{"formula": "FrAtBr2", "sg": "R-3m", "xc": "r2SCAN+rVV10 shifted to the HSE06 gap", "computed onset above band gap [eV]": 0.43, "onset of direct absorption at 10 per μm [eV]": 4.45, "direct absorption at 589 nm [per μm]": 0.00, "efficiency of an ideal solar cell 0.5 μm thick by direct absorption [%]": 3.6}
{"formula": "manganese orthotellurate", "sg": "R-3, no. 148", "xc": "r2SCAN+U shifted to the HSE06 gap", "computed onset above band gap [eV]": 0.65, "onset of direct absorption at 10 per μm [eV]": 4.30, "direct absorption at 589 nm [per μm]": 0.00, "efficiency of an ideal solar cell 0.5 μm thick by direct absorption [%]": 3.5}
{"formula": "Rb2NiCrS4", "sg": "Fddd, no. 70", "xc": "r2SCAN+rVV10 shifted to the HSE06 gap", "computed onset above band gap [eV]": 0.26, "onset of direct absorption at 10 per μm [eV]": 1.90, "direct absorption at 589 nm [per μm]": 11, "efficiency of an ideal solar cell 0.5 μm thick by direct absorption [%]": 24.7}
{"formula": "Cs2NiP2", "sg": "Cmcm, no. 63", "xc": "r2SCAN+rVV10 shifted to the HSE06 gap", "computed onset above band gap [eV]": 0.44, "onset of direct absorption at 10 per μm [eV]": 2.39, "direct absorption at 589 nm [per μm]": 1.6, "efficiency of an ideal solar cell 0.5 μm thick by direct absorption [%]": 16.1}
{"formula": "NiCoTeO6", "sg": "P42nm", "xc": "r2SCAN+U shifted to the HSE06 gap", "computed onset above band gap [eV]": 0.20, "onset of direct absorption at 10 per μm [eV]": 1.03, "direct absorption at 589 nm [per μm]": 48, "efficiency of an ideal solar cell 0.5 μm thick by direct absorption [%]": 21.9}
{"formula": "Cu2MgRh4S8", "sg": "R-3m, no. 166", "xc": "r2SCAN shifted to the HSE06 gap", "computed onset above band gap [eV]": 0.37, "onset of direct absorption at 10 per μm [eV]": 1.70, "direct absorption at 589 nm [per μm]": 25, "efficiency of an ideal solar cell 0.5 μm thick by direct absorption [%]": 22.8}
{"formula": "arsenic(II) sulfide", "sg": "C2/c, no. 15", "xc": "r2SCAN+rVV10 shifted to the HSE06 gap", "computed onset above band gap [eV]": 0.23, "onset of direct absorption at 10 per μm [eV]": 2.98, "direct absorption at 589 nm [per μm]": 0.00, "efficiency of an ideal solar cell 0.5 μm thick by direct absorption [%]": 9.8}
{"formula": "C14H8Cu2N6O", "sg": "C2/c, no. 15", "xc": "r2SCAN+rVV10 shifted to the HSE06 gap", "computed onset above band gap [eV]": 0.12, "direct absorption at 589 nm [per μm]": 2.8, "efficiency of an ideal solar cell 0.5 μm thick by direct absorption [%]": 19.9}
{"formula": "Li4Nb3V3Sb2O16", "sg": "Cm, no. 8", "xc": "r2SCAN+U shifted to the HSE06 gap", "computed onset above band gap [eV]": 0.10, "onset of direct absorption at 10 per μm [eV]": 3.00, "direct absorption at 589 nm [per μm]": 1.9, "efficiency of an ideal solar cell 0.5 μm thick by direct absorption [%]": 24.5}
{"formula": "NaMo2(PO4)3", "sg": "C2, no. 5", "xc": "r2SCAN+U shifted to the HSE06 gap", "computed onset above band gap [eV]": 0.06, "onset of direct absorption at 10 per μm [eV]": 3.55, "direct absorption at 589 nm [per μm]": 8.5, "efficiency of an ideal solar cell 0.5 μm thick by direct absorption [%]": 17.0}
{"formula": "La2CrTaN5", "sg": "P2_1, no. 4", "xc": "r2SCAN shifted to the HSE06 gap", "computed onset above band gap [eV]": 0.25, "onset of direct absorption at 10 per μm [eV]": 1.84, "direct absorption at 589 nm [per μm]": 13, "efficiency of an ideal solar cell 0.5 μm thick by direct absorption [%]": 27.7}
{"formula": "Ca2PbSe3", "sg": "Immm", "xc": "r2SCAN+rVV10 shifted to the HSE06 gap", "computed onset above band gap [eV]": 0.04, "onset of direct absorption at 10 per μm [eV]": 2.63, "direct absorption at 589 nm [per μm]": 0.00, "efficiency of an ideal solar cell 0.5 μm thick by direct absorption [%]": 11.6}
{"formula": "BaMgCdAs2", "sg": "P3m1, no. 156", "xc": "r2SCAN+rVV10 shifted to the HSE06 gap", "computed onset above band gap [eV]": 0.09, "onset of direct absorption at 10 per μm [eV]": 2.41, "direct absorption at 589 nm [per μm]": 5.5, "efficiency of an ideal solar cell 0.5 μm thick by direct absorption [%]": 30.2}
{"formula": "Na2CoPd2O6", "sg": "C2/m", "xc": "r2SCAN+U shifted to the HSE06 gap", "computed onset above band gap [eV]": 0.08, "onset of direct absorption at 10 per μm [eV]": 2.74, "direct absorption at 589 nm [per μm]": 0.00, "efficiency of an ideal solar cell 0.5 μm thick by direct absorption [%]": 17.0}
{"formula": "Nb3Cl7", "sg": "Cmce, no. 64", "xc": "r2SCAN shifted to the HSE06 gap", "computed onset above band gap [eV]": 0.01, "onset of direct absorption at 10 per μm [eV]": 1.46, "direct absorption at 589 nm [per μm]": 0.21, "efficiency of an ideal solar cell 0.5 μm thick by direct absorption [%]": 24.3}
{"formula": "Mn2SnV3(PO4)6", "sg": "P1", "xc": "r2SCAN+U shifted to the HSE06 gap", "computed onset above band gap [eV]": 0.01, "onset of direct absorption at 10 per μm [eV]": 1.70, "direct absorption at 589 nm [per μm]": 0.00, "efficiency of an ideal solar cell 0.5 μm thick by direct absorption [%]": 14.6}